crystal, symmetry, case, theory, remark, result
HfTi2S6, R-3, on the lattice of HfZr2S6, r2SCAN+D3(BJ), doubtful, mean distance to the nearest neighbour 2.435 Å
Y2Ag3SnS6, C2/m, -, r2SCAN meta-GGA, -, mean Bader basin volume (Ag) 18.9 Å³; mean Bader basin volume (Y) 14.3 Å³; mean Bader basin volume (Sn) 18.4 Å³; mean Bader basin volume (S) 25.2 Å³
"a-Al2O3–Ta2O5–TiO2 (30 mol% Al2O3, 23.8 mol% Ta2O5, 46.2 mol% TiO2)", -, -, r2SCAN+rVV10, a learned potential made the glass; this method failed its lab check; its conductivities tend to be low, Allen-Feldman thermal conductivity (100 K) 0.402 W/(m K); Allen-Feldman thermal conductivity (150 K) 0.599 W/(m K); Allen-Feldman thermal conductivity (200 K) 0.749 W/(m K); Allen-Feldman thermal conductivity (250 K) 0.860 W/(m K); Allen-Feldman thermal conductivity (400 K) 1.05 W/(m K); Allen-Feldman thermal conductivity (500 K) 1.11 W/(m K)
NbCo4Al, F-43m, +0.75% uniaxial strain along [001], r2SCAN meta-GGA, -, volume 12 Å³/atom